formula, symmetry, method, remark, result
ZnCoC4N4Se4, "I-4, no. 82", HSE06, another spin order may be lower, magnetic moment 3.00 μB per formula unit
Ba-Ir-Au compound Ba4IrAu, "C2/c, no. 15", r2SCAN+rVV10, -, net magnetic moment 0.46 μB per formula unit
potassium barium neptunium oxide (KBa2NpO5), "Immm, no. 71", r²SCAN, -, magnetic moment 0.00 μB/formula unit
lanthanum germanide (La5Ge3), "P63/mcm, no. 193", PBE, -, net moment 0.00 μB/formula unit
iron gallium germanide (FeGaGe), "P4/nmm, no. 129", r2SCAN+rVV10, -, total magnetic moment per formula unit 0.00 μB
copper gold iodide (CuAuI2), "Cmme, no. 67", r2SCAN+rVV10, -, net magnetic moment 0.00 μB per formula unit
Ba2Fe2OSe2F2, "I4/mmm, no. 139", PBEsol, other calculations of this phase find no net moment, magnetic moment per formula unit 7.90 μB
niobium carbide (Nb4C3), "Pm-3m, no. 221", r²SCAN, -, total spin moment 0.00 μB per formula unit
Cs2CuNbTe4, Pbcm, r²SCAN, -, magnetic moment 0.00 μB/formula unit
sodium magnesium nitride (NaMgN), "P4/nmm, no. 129", r2SCANh, -, net magnetic moment 0.00 μB per formula unit
Cs5As6I, "P-6m2, no. 187", r2SCAN+rVV10, -, magnetic moment 0.00 μB/formula unit
CsNaAs2O6, P1, r²SCAN, -, net magnetic moment 0.00 μB per formula unit
Ga2Zr5N3, R-3m, r²SCAN, -, net moment per formula unit 0.00 μB
copper tungsten oxide (Cu2WO4), "I41/amd, no. 141", r2SCAN+U+rVV10, -, magnetic moment per formula unit 0.00 μB
Ta2N3F, "Amm2, no. 38", r²SCAN, -, total spin moment 0.00 μB per formula unit
indium titanium oxide (InTiO3), "P-31m, no. 162", r²SCAN, -, net moment 0.00 μB/formula unit
V3OF11, P1, r2SCAN+U+rVV10, -, magnetic moment 1.00 μB/formula unit
nickel gold fluoride (NiAuF6), "R-3, no. 148", r2SCAN+U, -, magnetic moment 1.00 μB/formula unit
potassium silver palladium fluoride (KAgPdF6), "P3m1, no. 156", r²SCAN, -, magnetic moment 0.00 μB/formula unit
Mn4AuC2As, P-6m2, r²SCAN, other calculations of this phase find no net moment, net magnetic moment 10.16 μB per formula unit
Zr-V-Ta compound Zr2VTa, "R-3m, no. 166", HSE06, not the ground state, magnetic moment 2.76 μB/formula unit
K2SiTe3, "C2/m, no. 12", r²SCAN, -, net moment per formula unit 0.00 μB
TiCo2Pt, P4/mmm, r²SCAN, doubtful, magnetic moment 1.80 μB/formula unit
thorium nitride (Th2N), "R-3m, no. 166", PBEsol, -, net magnetic moment 0.00 μB per formula unit
magnesium nickel carbide (MgNi3C), "Pm-3m, no. 221", PBEsol, -, magnetic moment 0.00 μB/formula unit
Ru-Co compound Ru9Co, "P-6m2, no. 187", BLYP, another spin order may be lower, magnetic moment 1.19 μB/formula unit
sodium iridium silicide (NaIr2Si2), "I4/mmm, no. 139", r²SCAN, -, total magnetic moment per formula unit 0.00 μB
Fe-Mn-Pt compound FeMn2Pt3, "P3m1, no. 156", optPBE-vdW, not the ground state, magnetic moment 10.57 μB/formula unit
chromium cobalt germanide (CrCo2Ge), "P4/mmm, no. 123", MS-B86bl, -, net magnetic moment 4.02 μB per formula unit
YZr3AlGe3, Pmm2, r²SCAN, -, total magnetic moment 0.00 μB per formula unit
rutile iridium dioxide, -, RPBE, -, total magnetic moment 0.00 μB per formula unit
Cr2ZrTiN4, Pmm2, PBEsol, another spin order may be lower, magnetic moment 4.25 μB per formula unit